C6H4N4O3Zn in P21/c, oxygen vacancy (V_{O}), defect on 4e at 0.29, 0.55, 0.7, at the chemical potentials of the phases the host would decompose to by r2SCAN+rVV10 with HSE06 band edges (remark: further charges may be stable; Its formation energy is below zero at every Fermi level, so either the crystal takes up this defect in bulk, or a competing phase that would limit it isn't listed) -> charge-state 0 formation energy (EF at the VB maximum) -1.69 eV
Na3MnBr6 in C2/c by r2SCAN+U+rVV10 -> Curie temperature 18 K, mean-field transition temperature TMF 27 K, θCW 27 K, width of the magnon spectrum 6.1 meV, quadratic spin-wave dispersion coefficient 22 meV Å², micromagnetic exchange constant 0.13 pJ/m
CaLaPt2P2 in P-3m1 by r2SCAN meta-GGA (remark: metallic, and in good metals electrons carry most of the heat) -> Pugh's ratio B/G 2.27, longitudinal speed of sound 4.49 km/s, speed of sound (transverse waves) 2.36 km/s, Debye sound velocity vD 2.64 km/s, Debye temperature θD 287 K, minimum lattice thermal conductivity κ_min 0.68 W m⁻¹ K⁻¹
Ba4FeNbO8 in P21/c by HSE06 hybrid DFT -> calculated minimum direct band gap 4.12 eV
Al6AsPS4 in C2/m by PET-MAD-S 1.6 (machine-learned potential) -> lowest ω_opt(Γ) (< 0 if imaginary) 77.97 cm-1
Mo2CoB2 in Immm by r2SCAN meta-GGA -> elastic modulus c11 558 GPa, elastic modulus c12 221 GPa, elastic modulus c13 226 GPa, elastic modulus c22 590 GPa, elastic modulus c23 160 GPa, elastic modulus c33 581 GPa
ordered Ge0.5Si0.5O2 in Fdd2 by r2SCAN meta-GGA -> cell parameter a 4.863 Å, cell parameter along the b axis 9.765 Å, length of lattice vector c 15.16 Å, D_calc 3.038 g/cc, average nearest-neighbour interatomic distance 1.629 Å, minimum distance from Si to its nearest neighbors 1.601 Å
silver tantalate in R-3c, substitutional vanadium on the tantalum site, host decomposition products as atomic reservoirs by r2SCAN with HSE06 band edges (remark: further charges may be stable) -> charge-state -1 formation energy (EF at the VB maximum) 3.42 eV